DFT results

| Compound | Space group | System | Theory | Remark | Result |
|---|---|---|---|---|---|
| ordered Ba0.5Ca0.5AgP | P-3m1, trigonal | - | r2SCAN shifted to the HSE06 gap | - | computed absorption onset relative to the band gap 0.51 eV; threshold energy for direct absorption of 10 per micrometer 1.87 eV; direct-transition absorption coefficient α(589 nm) 16 per μm; ideal solar conversion efficiency of a 0.5 micron thick PV cell without phonon-assisted absorption 11.6 % |
| B1 Na1 O8 S2 | P2/c, monoclinic | Cl-for-O substitution (ClO), site 4g at 0.16 0.15 0.99 | hybrid DFT (HSE06) | further charges may be stable | charge-state transition level (+1/-1) referenced to the VBM 3.87 eV; charge-state transition level (+1/-1) under the CBM 4.37 eV |
| In1 Ru2 Sc2 | Immm, orthorhombic | - | DFT (r2SCAN) | - | magnitude of CQ(Ru) 24.1 MHz; maximum ruthenium nuclear quadrupole resonance (NQR) frequency 7.21 MHz; electric field gradient Vzz at In 24.8 ×10²¹ V/m²; asymmetry parameter of the electric field gradient at In 0.60; magnitude of CQ(In) 463 MHz; maximum indium nuclear quadrupole resonance (NQR) frequency 74.9 MHz |
| Rh2 Ta1 Zn1 | I4/mmm, tetragonal | - | DFT (r2SCAN) | - | interband part of Im ε(ω) at a photon energy of 3 eV 21; interband part of Im ε(ω) at a photon energy of 5 eV 12 |